First-principles data

| formula | space group | method | number of electrons in occupied 2p states per C atom | normalized first moment of the occupied C 2p projected density of states about the VBM [eV] | number of electrons in occupied 1s states per H atom | normalized first moment of the occupied H 1s projected density of states about the VBM [eV] | number of electrons in occupied 2p states per O atom | normalized first moment of the occupied O 2p projected density of states about the VBM [eV] |
|---|---|---|---|---|---|---|---|---|
| monoclinic C14H14Cl2N4O4 | P2_1/c | r2SCAN+rVV10 | 2.5 | -5.61 | 0.6 | -6.87 | 4.6 | -4.30 |